Computed values

Q: What does HSE06 give for Al<sub>2</sub>Zn<sub>4</sub>Y<sub>3</sub> (C2/m)?
A: The volume of the conventional unit cell is 373.6 Å³ and the number of formula units Z is 2.

Task: estimate the r²SCAN result for IrRhV<sub>2</sub> (P4/mmm).
Answer: volume of the conventional unit cell 54.32 Å³, number of atoms in the cell 4 and volume per atom 13.58 Å³

Task: estimate the r²SCAN result for HfCd<sub>2</sub>O<sub>4</sub> (Pbam).
Answer: volume of the conventional unit cell 181.0 Å³, number of atoms in the cell 14 and volume per atom 12.93 Å³

Task: estimate the r2SCAN+U result for Pt<sub>3</sub>CoO<sub>6</sub> (Cmmm).
Answer: volume of the conventional unit cell 223.6 Å³ and number of formula units Z 2

Task: estimate the r2SCAN+rVV10 result for Nd<sub>2</sub>Na<sub>3</sub>SbSe<sub>6</sub> (C2/m).
Answer: volume of the conventional unit cell 633.1 Å³, number of atoms in the cell 24 and volume per atom 26.38 Å³

Q: What does r²SCAN give for Al<sub>2</sub>CoFe<sub>4</sub> (R-3m)?
A: The volume of the conventional unit cell (hexagonal axes, Z = 3) is 250.7 Å³ and the volume per atom is 11.94 Å³.

Q: What does HSE06 give for Sn<sub>2</sub>GaLiN<sub>4</sub> (I-42m)?
A: The volume of the conventional unit cell is 209.0 Å³ and the number of formula units Z is 2.

Q: What does LAK give for ordered Si<sub>0.375</sub>Ge<sub>0.625</sub> (P-43m)?
A: The volume of the conventional unit cell (8 atoms) is 181.1 Å³.

Task: estimate the r²SCAN result for ReIrAl4 (F222).
Answer: volume of the conventional unit cell (Z = 4) 337.7 Å³

Q: What does PBEsol give for PdWV<sub>6</sub> (Cmmm)?
A: The volume of the conventional unit cell is 214.6 Å³ and the number of formula units Z is 2.

Task: estimate the r²SCAN result for Na<sub>2</sub>N<sub>2</sub>F (R-3m).
Answer: volume of the conventional unit cell (hexagonal axes) 190.5 Å³ and number of atoms in the cell 15

Task: estimate the SevenNet-l3i5 (machine-learned potential) result for In<sub>2</sub>ScYN<sub>4</sub> (Cm).
Answer: volume of the conventional unit cell 210.2 Å³, number of formula units Z 2 and volume per atom 13.14 Å³

Task: estimate the HSE06 result for ZnNi2Sb (Fm-3m).
Answer: volume of the conventional unit cell (Z = 4) 218.1 Å³

Task: estimate the PBE+SOC result for MgTe (F-43m).
Answer: volume of the conventional unit cell (8 atoms) 280.4 Å³

Q: What does r²SCAN give for NiCo<sub>2</sub>Cu (I-4m2)?
A: The volume of the conventional unit cell (Z = 2) is 87.35 Å³.

Task: estimate the PBE+U result for AlNiCsF<sub>6</sub> (Imma).
Answer: volume of the conventional unit cell 532.8 Å³ and number of atoms in the cell 36

Task: estimate the PET-OMAD-S (machine-learned potential) result for Al<sub>2</sub>Cu<sub>2</sub>PtPd<sub>3</sub> (Fmm2).
Answer: volume of the conventional unit cell (32 atoms) 430.7 Å³ and volume per atom 13.46 Å³

Q: What does PBEsol give for WLi<sub>3</sub>F<sub>6</sub> (Fm-3m)?
A: The volume of the conventional unit cell is 489.9 Å³ and the number of formula units Z is 4.

Task: estimate the PET-MAD-S 1.6 (machine-learned potential) result for Hf2Si (I4/mcm).
Answer: volume of the conventional unit cell (12 atoms) 223.1 Å³ and volume per atom 18.59 Å³

Task: estimate the PBEsol result for SrBi2Nb2O9 (Cmc21).
Answer: volume of the conventional unit cell 765.5 Å³, number of formula units Z 4 and volume per atom 13.67 Å³

Task: estimate the r²SCAN result for NiFe<sub>3</sub>P<sub>4</sub> (Pm).
Answer: volume of the conventional unit cell (8 atoms) 92.40 Å³

Task: estimate the PET-OMat-S+D3(BJ) (machine-learned potential) result for Hg<sub>5</sub>S<sub>3</sub>SeTe (Imm2).
Answer: volume of the conventional unit cell 567.4 Å³ and number of formula units Z 2

Task: estimate the r²SCAN result for KLuSe<sub>2</sub>O<sub>8</sub> (R-3).
Answer: volume of the conventional unit cell (hexagonal axes) 553.0 Å³, number of formula units Z 3 and volume per atom 15.36 Å³

Q: What does r²SCAN give for ordered Mg<sub>0.75</sub>Cd<sub>0.25</sub>F<sub>2</sub> (Immm)?
A: The volume of the conventional unit cell is 286.9 Å³ and the number of atoms in the cell is 24.

Q: What does r2SCAN+U+rVV10 give for BiCoO6Y (#60)?
A: The volume of the conventional unit cell is 442.4 Å³ and the number of atoms in the cell is 36.

Q: What does LDA give for GaPdTiLi (F-43m)?
A: The volume of the conventional unit cell (Z = 4) is 215.9 Å³.

Q: What does revPBE give for half-Heusler BiPtY?
A: The volume of the conventional unit cell is 311.2 Å³, the number of formula units Z is 4 and the volume per atom is 25.93 Å³.

Task: estimate the HSE06+D3 result for FeSi2 (Cmce).
Answer: volume of the conventional unit cell (48 atoms) 557.8 Å³

Task: estimate the HSE06 result for Al<sub>2</sub>Fe<sub>2</sub>Y (I4/mmm) (remark: doubtful: it relaxed to a cell whose proportions differ from the given one's by over 8%).
Answer: volume of the conventional unit cell (Z = 2) 183.3 Å³ and volume per atom 18.33 Å³

Q: What does r2SCAN+D4 give for P4Se5 (Pna21)?
A: The volume of the conventional unit cell (Z = 4) is 1040 Å³.

Task: estimate the PBEsol result for W (P6/mmm).
Answer: volume of the conventional unit cell (3 atoms) 48.23 Å³

Q: What does rev-vdW-DF2 give for Ca2Ag2STeF2 (P4mm)?
A: The volume of the conventional unit cell is 149.9 Å³, the number of formula units Z is 1 and the volume per atom is 18.73 Å³.